Calculated properties

When an O interstitial complexed with a substitutional C impurity at the Si site (Oᵢ–C(Si)) in beta-silicon nitride (space group P6₃/m) is calculated with r²SCAN (remark: C_Si–O_i(0) can rearrange into a lower defect; C_Si–O_i can rearrange into a lower defect), the metastable (0/-) level relative to the valence band maximum is 2.24 eV.
When interstitial Ga (Gaᵢ) in β-gallia is calculated with PBE0, the metastable (3+/2+) level relative to the valence band maximum is 4.02 eV and the metastable (2+/+) level relative to the valence band maximum is 3.90 eV.
We ran PBE0 on a substitutional C impurity at the N site complexed with a substitutional B impurity at the Al site (CN–BAl) in aluminum nitride (AlN) and found that its metastable (2+/+) level relative to the valence band maximum is 1.53 eV and its metastable (+/0) level relative to the valence band maximum is 1.48 eV.
When As on N's site next to C on Ga's site in wurtzite GaN (space group P63mc) is calculated with r²SCAN (remark: As_N–C_Ga(+1) can rearrange into a lower defect; As_N–C_Ga can rearrange into a lower defect), the metastable (2+/+) level relative to the valence band maximum is -0.32 eV.
We ran HSE06 on a substitutional Si impurity at the Hf site complexed with a substitutional S impurity at the O site (SiHf–SO) in m-hafnium dioxide (remark: a level of S_O–Si_Hf may be missing) and found that its metastable (6+/5+) level relative to the valence band maximum is 1.28 eV, its metastable (6+/5+) level's depth below the conduction band minimum is 4.41 eV, its metastable (3+/2+) level relative to the valence band maximum is 1.05 eV, its metastable (3+/2+) level's depth below the conduction band minimum is 4.64 eV, its metastable (2+/+) level relative to the valence band maximum is 2.73 eV and its metastable (2+/+) level's depth below the conduction band minimum is 2.96 eV.
We ran r²SCAN on interstitial O complexed with a substitutional C impurity at the Al site (Oᵢ–C(Al)) in alpha-aluminium oxide (remark: some electrons of C_Al–O_i(-5) may be the host's own; C_Al–O_i(-5) may not be converged) and found that its metastable (4-/5-) level relative to the valence band maximum is 6.57 eV and its metastable (5-/6-) level relative to the valence band maximum is 7.01 eV.
We ran HSE06 on a vacancy on the In sublattice (VIn) in monoclinic IGZO (InGaZnO₄) (space group P2/m) (chemically ordered alloy) and found that its metastable (-/2-) level relative to the valence band maximum is 1.27 eV and its metastable (-/2-) level's depth below the conduction band minimum is 1.71 eV.
We ran HSE06 on a vacancy on the O sublattice complexed with a substitutional Mg impurity at the Zn site (VO–MgZn) in zinc(II) oxide (ZnO) and found that its metastable (2+/+) level relative to the valence band maximum is 2.04 eV, its metastable (2+/+) level's depth below the conduction band minimum is 0.49 eV, its metastable (+/0) level relative to the valence band maximum is 1.47 eV and its metastable (+/0) level's depth below the conduction band minimum is 1.06 eV.
When a vacancy on the Si sublattice (VSi) in orthorhombic disilicon dinitride oxide (Si₂N₂O) (space group Cmc2₁) is calculated with r²SCAN (remark: v_Si can rearrange into a lower defect), the metastable (0/-) level relative to the valence band maximum is 2.10 eV.
We ran HSE06 on a vacancy on the O sublattice complexed with a substitutional Ta impurity at the Sn site (VO–TaSn) in rutile stannic oxide (space group P4₂/mnm) and found that its metastable (3+/2+) level relative to the valence band maximum is 2.26 eV, its metastable (3+/2+) level's depth below the conduction band minimum is 0.58 eV, its metastable (2+/+) level relative to the valence band maximum is 2.25 eV and its metastable (2+/+) level's depth below the conduction band minimum is 0.59 eV.